crystal  space group  system  functional  theoretical band gap [eV]
YMgLa₂  Fm3̄m, cubic  constrained to the CaMgLa₂ lattice  optB88-vdW  0.0